Simulation summary

Ti5Si3 (P63/mcm) by r2SCAN -> high-energy cut-off of the phonon spectrum 56 meV
PrRuGe (P4/nmm, tetragonal) by r2SCAN -> high-energy cut-off of the phonon spectrum 31 meV
Sc2PdAl8 (P4/mmm, tetragonal) by r2SCAN -> high-energy cut-off of the phonon spectrum 48 meV
BiNiSe (P2_13, cubic) by PBEsol with spin–orbit coupling -> high-energy cut-off of the phonon spectrum 26 meV
BaSrGa2Ge2 (P6_3/mmc, hexagonal) by r2SCAN -> high-energy cut-off of the phonon spectrum 30 meV
SmAg2Si2 (I4/mmm, tetragonal) by r2SCAN -> high-energy cut-off of the phonon spectrum 58 meV
ScTe (P63/mmc) by PBEsol with spin–orbit coupling -> high-energy cut-off of the phonon spectrum 29 meV
NdPdP (P63/mmc) by r2SCAN -> high-energy cut-off of the phonon spectrum 42 meV
Ca3Pd (Pnma, orthorhombic) by r2SCAN -> high-energy cut-off of the phonon spectrum 26 meV
Tm2Cu2In (P4/mbm) by r2SCAN -> high-energy cut-off of the phonon spectrum 24 meV
Mg3TiNi2 (Fd-3m, cubic) by r2SCAN -> high-energy cut-off of the phonon spectrum 40 meV
TmZn12 (I4/mmm) by r2SCAN -> high-energy cut-off of the phonon spectrum 36 meV
ZrRuSb (F-43m) by r2SCAN -> high-energy cut-off of the phonon spectrum 26 meV
Mg3Rh4Si (I4/mmm, tetragonal) by r2SCAN -> high-energy cut-off of the phonon spectrum 47 meV